According to r²SCAN, Zn(OH)F in Pnma has a calculated E_g (direct) of 3.40 eV.
At the r2SCAN+rVV10 level, cubic RbF (100) on monoclinic La2Si2O7 (001) shows a W_sep of 0.630 J m⁻², a shortest nearest-neighbor distance across the interface of 2.29 Å and an interfacial dipole of -0.878 eV.
According to r2SCAN+rVV10, a-Ge44Sb14Te13Se29 (remark: a learned potential made the glass; this method failed its lab check; its conductivities tend to be low) has a thermal conductivity at 600 K from Allen-Feldman theory of 0.183 W/m-K.
According to LDA, AlS in P63/mmc (at 3 GPa) has a softest optical mode frequency at q = 0 (negative if unstable) of 48.77 cm^-1.
According to r²SCAN, Sc3Cu4Ga4 in Immm has a number of electrons in occupied 4p states per Ga atom of 2.8 and a Ga 4p-band center vs. E_F (occupied states) of -2.51 eV.
At the r²SCAN level, CaNi5In7 in Imm2 shows a D(E_F) of 0.59 per eV per atom.
At the r2SCAN with HSE06 band edges level, an oxygen interstitial in Li2Ti6O13 in C2/m (defect formation energy minimized over growth conditions) shows a ΔE_f(q = +1) with the Fermi energy at the VBM of 0.34 eV, a ΔE_f(q = 0) with the Fermi energy at the VBM of 1.93 eV, a ΔE_f(q = -1) with the Fermi energy at the VBM of 5.11 eV and a ΔE_f(q = -2) with the Fermi energy at the VBM of 6.80 eV.
At the r²SCAN level, a (100)-oriented melilite-type Y2Be2GeO7 surface shows a valence band maximum below the vacuum level of 6.20 eV.
At the r²SCAN level, Sr7Sn3O2 in Cmmm shows an interband contribution to ε_2 at 0.5 eV of 23, an interband contribution to ε_2 at 0.75 eV of 9.4, an interband contribution to ε_2 at 1 eV of 6.4, an interband contribution to ε_2 at 1.25 eV of 8.4, an interband contribution to ε_2 at 1.5 eV of 11 and an interband contribution to ε_2 at 2 eV of 9.7.
At the r²SCAN level, Rh2CuGe in P4/mmm shows a Rh-site V_zz of -6.78 ×10²¹ V/m², an EFG asymmetry (Rh) of 0.68, a Cu-site V_zz of -3.13 ×10²¹ V/m², an EFG asymmetry (Cu) of 0.00, a magnitude of the Cu quadrupole coupling constant of 16.7 MHz and a highest-frequency Cu NQR line of 8.33 MHz.
According to r²SCAN, Ag3F2 in I4/mmm has a VLT (10 nm film) of 78 %, a hyperbolic spectral bandwidth Δ(ħω) of 1.19 eV and an interband ε_2 averaged over 800–2500 nm of 0.00.
According to r2SCAN+rVV10, BCN in Pm has an interlayer sliding barrier of 1.21 meV/Å^2.
According to optB88-vdW, TiHfCN in P4/mmm has a V/N of 11.1 Å3/atom.
According to r2SCAN + SOC, VFe5Ni6 in C2/m has a total spin magnetisation (μ₀M_spin) of 1.36 T.
According to r2SCAN+rVV10, a neutral Sr vacancy in SrSn2O3 in Pcca (Sr-rich) has a ΔE_f without atomic relaxation of 8.77 eV.
According to HSE06, Sr2Cu2ZnO2S2 in I4/mmm has a high-frequency dielectric constant of 5.41, a refr. index of 2.33, a refractive index anisotropy (Δn) of 0.061, a sub-bandgap reflectance of 0.159 and an α_e of 20.1 Å³ per formula unit.
At the r²SCAN level, NaLuZn2F8 in I422 shows a Na-site V_zz of 0.35 ×10²¹ V/m², an EFG asymmetry (Na) of 0.00, a magnitude of the Na quadrupole coupling constant of 0.883 MHz, a highest-frequency Na NQR line of 0.442 MHz, a Lu-site V_zz of 3.51 ×10²¹ V/m² and an EFG asymmetry (Lu) of 0.00.
At the r²SCAN level, SrCa2Ir in Cmcm shows an average net Bader charge per Sr atom of 1.07 e, an average net Bader charge per Ca atom of 0.96 e and an average net Bader charge per Ir atom of -2.99 e.
According to r2SCAN+U, MnTiO4 in I-4m2 has an elastic constant C11 of 408 GPa, an elastic constant C12 of 106 GPa, an elastic constant C13 of 123 GPa, an elastic constant C33 of 249 GPa, an elastic constant C44 of 56.5 GPa and an elastic constant C66 of 64.7 GPa.
According to AM05, Au2CrO2 in P-3m1 (remark: doubtful) has a density of states within about 0.2 eV of the Fermi energy of 0.500 states/eV per atom.
According to r²SCAN, Mg2PtZn6 in C2/m has a ρλ along the worst axis of 19.8 ×10⁻¹⁶ Ω m².
At the r²SCAN level, ZrNiAl-type YPdAl shows a reflectance at 450 nm of 45 %, a reflectance at 550 nm of 48 %, a reflectance at 633 nm of 51 % and a reflectance at 650 nm of 52 %.
At the r²SCAN level, the (110) surface of La2InGe2 in P4/mbm (ending in half a plane of In over La) shows a surface energy γ of 0.87 J m⁻².
At the r²SCAN level, HfZr2Rh in P4/mmm shows a D(E_F) of 1.03 per eV per atom.
According to HSE06, a (001)-oriented GdMoO4Cl surface in C2/m (top layer Cl, then Gd, 2 O, O and Mo, from the bulk band edges) has a valence band maximum below the vacuum level of 9.34 eV.
At the r²SCAN level, Y2Mg2O5 in R32 shows a formation energy from the elements of -3.35 eV/atom.
At the PBEsol level, Sc2YAl2N5 in R3m shows a c44 of 141.5 GPa, a ν_H of 0.229, a polycrystalline P-wave velocity of 9.186 km s⁻¹, an isotropic aggregate V_S of 5.444 km s⁻¹ and an elastic-constant Debye temperature T_D of 816.3 K.
At the r2SCAN+rVV10 level, PaS2I in Pmmn shows a hole density-of-states effective mass of 2.1 m0, an effective valence band density of states (300 K) of 7.7e+19 cm⁻³ and a splitting of the top two valence bands of 0.16 eV.
According to r2SCAN+rVV10, a neutral arsenic-site vacancy in ordered AlSb0.5As0.5 in I-42d (As-rich regime) has a ΔE_f without atomic relaxation of 4.81 eV and a variation of the total magnetic moment of 1 μ_B.
According to r²SCAN, ZrRu2RhB in P4/mmm has a B_0 of 249 GPa.
At the r²SCAN level, a (021)-oriented CaMg11Al surface in C2/m shows a surface energy γ of 0.71 J m⁻².
According to HSE06, RhPTe in Pca21 has a calculated bandgap energy of 1.07 eV.